First-principles data

With r2SCAN, we obtain for BaCaMgAl (space group F-43m) a convex hull distance ΔE_hull of 102 meV per atom, an atomisation energy per atom of 2.44 eV per atom, a DOS at E_F of 0.77 per eV per atom, a Sommerfeld constant without mass enhancement of 7.28 mJ/(mol K²) and a density of 2.87 g/cc.
Calculations on AgHg2InSe4 (space group Cm, #8) with r2SCAN+rVV10 yield a convex hull distance ΔE_hull of 29 meV per atom, an atomisation energy per atom of 2.61 eV per atom, a DOS at E_F of 0.007 per eV per atom, a Sommerfeld constant without mass enhancement of 0.128 mJ/(mol K²), a density of 6.93 g/cc and a spin-orbit-corrected formation energy per atom of -0.352 eV per atom.
With r2SCAN, quasi-harmonic to first order, at constant pressure, with the electrons' part, if any, we obtain for Mg6Ni16Ge7 (space group Fm-3m) a C_p(300 K) from r2SCAN of 696 J/(mol K).
Calculations on Nb2ZnIn (space group P4/mmm, #123) with r2SCAN yield a convex hull distance ΔE_hull of 51 meV per atom, an atomisation energy per atom of 4.29 eV per atom, a DOS at E_F of 0.36 per eV per atom, a Sommerfeld constant without mass enhancement of 3.40 mJ/(mol K²) and a density of 8.59 g/cc.
Calculations on Zn14GaAl (space group P4/mmm, #123) with r2SCAN yield a convex hull distance ΔE_hull of 43 meV per atom, an atomisation energy per atom of 1.65 eV per atom, a DOS at E_F of 0.31 per eV per atom, a Sommerfeld constant without mass enhancement of 11.5 mJ/(mol K²) and a density of 7.16 g/cc.
Calculations on a (10-10) film of Ta2Nb (about 12 Å thick ({211} on the underlying cubic axes), with Zr for the outermost Ta) with PBEsol+DMFT yield a Sommerfeld parameter γ of 9.975 mJ/(mol K²).
Calculations on PdNiAs (space group P-62m, #189) with PBEsol+DMFT yield a Sommerfeld parameter γ of 5.544 mJ/(mol K²).
Calculations on stannite copper manganese tin selenide (Cu2MnSnSe4) with r2SCAN yield a C_V,m at 50 K of 76.0 J/(mol K), a C_V,m at 100 K of 140.8 J/(mol K), a C_V,m at 200 K of 180.8 J/(mol K), a C_V,m at 298 K of 190.4 J/(mol K), a C_V,m at 600 K of 197.6 J/(mol K) and a C_V,m at 1000 K of 198.4 J/(mol K).
Calculations on Ba6Ge2ON (space group Fm-3m, #225) with r2SCAN+rVV10 yield a convex hull distance ΔE_hull of 50 meV per atom, an atomisation energy per atom of 3.99 eV per atom, a DOS at E_F of 0.72 per eV per atom, a Sommerfeld constant without mass enhancement of 17.1 mJ/(mol K²) and a density of 5.32 g/cc.
With r2SCAN, we obtain for LaScCu2 (space group R-3m) a convex hull distance ΔE_hull of 62 meV per atom, an atomisation energy per atom of 4.09 eV per atom, a DOS at E_F of 0.60 per eV per atom, a Sommerfeld constant without mass enhancement of 5.68 mJ/(mol K²) and a density of 5.91 g/cc.
Calculations on MgInCr4Se8 (space group F-43m, #216) with r2SCAN yield a convex hull distance ΔE_hull of 12 meV per atom, an atomisation energy per atom of 3.63 eV per atom, a DOS at E_F of 0.43 per eV per atom, a Sommerfeld constant without mass enhancement of 14.0 mJ/(mol K²) and a density of 5.13 g/cc.
With PET-OMAD-S (machine-learned potential), we obtain for Os2B3 (space group P63/mmc, #194) a lowest zone-centre optic mode frequency (negative when imaginary) of 88.76 cm-1, a mean linear thermal expansivity at 300 K of 4.068 ppm/K, an in-plane (⊥ c) coefficient of linear thermal expansion at 300 K of 3.072 ppm/K, a linear thermal expansion coefficient parallel to the c axis at 300 K of 6.059 ppm/K, an average Grüneisen parameter at 300 K of 1.325 and a Cp (300 K) of 84.65 J/(mol K).
With PBEsol+DMFT, we obtain for CoPtNiSi3 (space group Pmm2, #25) (-1.2% uniaxial strain along [100]) a Sommerfeld parameter γ of 8.658 mJ/(mol K²).
Calculations on NdNiC2 (space group Amm2, #38) with PBEsol+DMFT at 600 K with a fixed double counting (remark: 4f levels left out) yield a smaller of the magnetic-ion shares of the valence and conduction band edge states in DMFT, taken as 0 when no gap exists or a wide band sets it of 0.00 % and an electronic heat capacity coefficient by DMFT of 4.84 mJ/(mol K²).
Calculations on La5Ni2Pd5 (space group C2/m, #12) with r2SCAN yield a convex hull distance ΔE_hull of 59 meV per atom, an atomisation energy per atom of 4.79 eV per atom, a DOS at E_F of 0.68 per eV per atom, a Sommerfeld constant without mass enhancement of 19.3 mJ/(mol K²) and a density of 8.10 g/cc.
Calculations on Sc4SnSbTe2 (space group P2/m, #10) with r2SCAN+rVV10 yield a convex hull distance ΔE_hull of 24 meV per atom, an atomisation energy per atom of 4.67 eV per atom, a DOS at E_F of 0.30 per eV per atom, a Sommerfeld constant without mass enhancement of 5.60 mJ/(mol K²), a density of 5.54 g/cc and a spin-orbit-corrected formation energy per atom of -1.153 eV per atom.
With r2SCAN, we obtain for KOsF6 (potassium hexafluoroosmate(V)) (space group R-3, #148) a S_vib at 50 K of 36.0 J/(mol K), a S_vib at 100 K of 87.2 J/(mol K), a S_vib at 200 K of 171.2 J/(mol K), a S_vib at 298 K of 232.8 J/(mol K), a S_vib at 600 K of 357.6 J/(mol K) and a S_vib at 1000 K of 456.0 J/(mol K).
With r2SCAN, we obtain for Sc3ZrRu2 (space group P4/mmm, #123) a convex hull distance ΔE_hull of 96 meV per atom, an atomisation energy per atom of 5.47 eV per atom, a DOS at E_F of 0.80 per eV per atom, a Sommerfeld constant without mass enhancement of 11.40 mJ/(mol K²) and a density of 6.27 g/cc.
Calculations on PdNiCu (space group I4mm, #107) with PBEsol+DMFT yield a Sommerfeld parameter γ of 32.37 mJ/(mol K²).
With PBEsol+DMFT, we obtain for Mo2ZrVSe8 (space group Pmm2, #25) a Sommerfeld parameter γ of 21.04 mJ/(mol K²).
Calculations on TaNbWMo (space group F-43m) (+0.75% uniaxial strain along [001]) with PBEsol+DMFT yield a Sommerfeld parameter γ of 5.420 mJ/(mol K²).
Calculations on Mn6FeGaO2 (space group Fm-3m, #225) (on the lattice of Mn6FeGaN2) with PBEsol+DMFT yield a Sommerfeld parameter γ of 91.88 mJ/(mol K²).
With r2SCAN, we obtain for Ba2Pt4ZnIn3 (space group P-4m2, #115) a convex hull distance ΔE_hull of 50 meV per atom, an atomisation energy per atom of 4.30 eV per atom, a DOS at E_F of 0.49 per eV per atom, a Sommerfeld constant without mass enhancement of 11.6 mJ/(mol K²), a density of 10.23 g/cc and a spin-orbit-corrected formation energy per atom of -0.713 eV per atom.
Calculations on the Ti6Al2O(0001) surface (space group P-3m1, #164) (9.3 Å film) with PBEsol+DMFT yield a Sommerfeld parameter γ of 57.906 mJ/(mol K²).